orthorhombic MnGa (#63) by GGA-PBEsol -> unit cell volume 104.9 Å³, number of formula units Z 4, volume per atom 13.12 Å³
La2Pd9Zn2Al6 (R-3m) by GGA-PBE -> unit cell volume (hexagonal axes) 982.7 Å³, number of formula units Z 3
cubic Ac4Se3SCl4 (#215) by GGA-PBEsol -> volume of the conventional unit cell 356.1 Å³, number of formula units Z 1
Sc3Rh2Zn (P4/mmm) by HSE -> unit cell volume 103.6 Å³, number of atoms in the cell 6
tetragonal VNbMo2O10 (#99) by CHGNet 0.3.0 (machine-learned potential) (remark: doubtful: it relaxed to a cell whose proportions differ from the given one's by over 8%) -> volume of the conventional unit cell (Z = 1) 201.0 Å³, volume per atom 14.35 Å³
1T-PtS2 (#164) by PET-OMat-S+D3(BJ) (machine-learned potential) (remark: doubtful: it relaxed to a cell whose proportions differ from the given one's by over 8%) -> cell volume (Z = 1) 51.74 Å³
Mo (I4/mmm) by r²SCAN+rVV10 -> unit cell volume (2 atoms) 31.89 Å³, volume per atom 15.94 Å³
β-NaFeO2-type LiInS2 by GGA-PBEsol -> volume of the conventional unit cell (16 atoms) 359.5 Å³, volume per atom 22.47 Å³
tetragonal TiTaC2 (#123) by r²SCAN -> unit cell volume (Z = 1) 42.78 Å³
LaCd2 (Fd-3m) by r²SCAN -> cell volume 625.2 Å³, number of atoms in the cell 24
Be3Al2N4 (P63/mmc) by HSE -> volume of the unit cell (18 atoms) 151.9 Å³
NiInSb (F-43m) by r²SCAN+rVV10 -> unit-cell volume 237.4 Å³, number of formula units Z 4
tetragonal Mg2HgSeTe2 (#119) by WC -> unit cell volume 373.8 Å³, number of formula units Z 2
rhombohedral NiPt2Cu (#166) by r²SCAN -> conventional cell volume (hexagonal axes) 162.1 Å³, number of formula units Z 3
rhombohedral PtIr (#166) by PET-OMAD-S (machine-learned potential) -> volume of the conventional unit cell (hexagonal axes) 87.15 Å³, number of atoms in the cell 6
okayamalite (Ca2B2SiO7) by GGA-PBEsol -> unit-cell volume 241.6 Å³, number of atoms in the cell 24, volume per atom 10.07 Å³
rhombohedral NiCd2Zn3O6 (#146) by PET-OMat-S (machine-learned potential) -> unit cell volume (hexagonal axes, Z = 3) 494.2 Å³
cubic YB6 (#221) by GGA-PBE -> unit cell volume 68.81 Å³, number of atoms in the cell 7
tetragonal AlGaSe5 (#82) by HSE -> volume of the conventional unit cell (Z = 2) 354.3 Å³
monoclinic AgAuAsPO4 (#6) by r²SCAN+D3(BJ) -> cell volume V 242.6 Å³, number of atoms in the cell 16
B27 TiSi by GGA-PBEsol -> cell volume V (8 atoms) 116.0 Å³
triclinic Cs5MnOS3 (#2) by GGA-PBE -> cell volume V (Z = 2) 750.6 Å³
rock-salt SnP (Fm-3m) by DFT-LDA -> cell volume 163.8 Å³, number of formula units Z 4
cubic MoCd6 (#225) by MACE-MPA-0 (machine-learned potential) -> volume of the unit cell 613.0 Å³, number of formula units Z 4
monoclinic C2H16B9N (#4) by rVV10 -> conventional cell volume (Z = 2) 476.6 Å³
tetragonal RuPdSi4 (#123) by PET-OMat-S (machine-learned potential) -> cell volume V (Z = 1) 93.92 Å³
wurtzite SiGe (P63mc) by GGA-PBEsol -> volume of the conventional unit cell 84.75 Å³, number of formula units Z 2
monoclinic Ni4GeSi3 (#4) by optB88-vdW -> cell volume V 205.4 Å³, number of formula units Z 2
monoclinic Sn2OF2 (#12) by rev-vdW-DF2 -> cell volume V 373.4 Å³, number of formula units Z 4, volume per atom 18.67 Å³
rhombohedral NiSnGe (#166) by r²SCAN -> conventional cell volume (hexagonal axes) 319.3 Å³, number of atoms in the cell 18
monoclinic HfZr2N3 (#12) by GGA-PBE -> conventional cell volume 143.9 Å³, number of atoms in the cell 12
orthorhombic K3Zn(NO3)Cl4 (#62) by r²SCAN -> unit cell volume (Z = 4) 1074 Å³, volume per atom 22.37 Å³